## rock-salt lead selenide in Fm-3m
PBE results
cell volume V: 239.8 Å³
number of atoms in the cell: 8
volume per atom: 29.97 Å³

## GdZnPO in R-3m
MACE-MPA-0 (machine-learned potential) results
cell volume V (hexagonal axes): 410.9 Å³
number of formula units Z: 6

## HgZnSe2 in P3m1
r²SCAN results
cell volume V: 417.0 Å³
number of formula units Z: 4

## SiOCl2 in P-1
r2SCAN+D4 results
cell volume V (Z = 4): 382.7 Å³
volume per atom: 23.92 Å³

## hieratite (potassium hexafluorosilicate)
r²SCAN results
cell volume V: 521.3 Å³
number of formula units Z: 4

## BaPbSi2O6 in Cmcm
r²SCAN results
cell volume V (40 atoms): 626.8 Å³

## Li2AgCuF6 in R-3
r²SCAN results
cell volume V (hexagonal axes, Z = 3): 342.3 Å³

## WMo2N3 in P-6m2
SevenNet-l3i5 (machine-learned potential) results
cell volume V: 123.1 Å³
number of formula units Z: 2